Computed values

| Formula | Space group | Theory | Result | experimental value |
|---|---|---|---|---|
| rhombohedral CsPbF₃ | - | DFT-r2SCAN | mass per unit volume 5.98 g/cm³; energy relative to the most stable decomposition products -15 meV/atom; E_coh per atom 3.93 eV per atom | CsPbF3 (Pm-3m): density 6 g/cm³ |
| NbWO₂Cl₄ | P1̄ | r2SCAN+rVV10 | mass per unit volume 4.80 g/cm³; energy relative to the most stable decomposition products -13 meV/atom; E_coh per atom 5.10 eV per atom; DOS at the Fermi level 0.17 per eV per atom | - |
| PbMnO3 | R-3 | r2SCAN+U+rVV10 | mass per unit volume 7.00 g/cm³ | - |
| Ca₂V₂O₇ | C2/m | DFT-r2SCAN | mass per unit volume 3.02 g/cm³; energy relative to the most stable decomposition products -47 meV/atom; E_coh per atom 6.05 eV per atom | - |